Computed values

crystal	symmetry	theory	enthalpy of formation [eV atom⁻¹]
TiNbAl	P63/mmc	r²SCAN	-0.38
URhSi5	P4/mmm	DFT-LDA	-0.32
rhombohedral GaPt$_{2}$PdSc$_{4}$	No. 166	r²SCAN	-1.08
orthorhombic RuNiZrSc	No. 47	r²SCAN	-0.55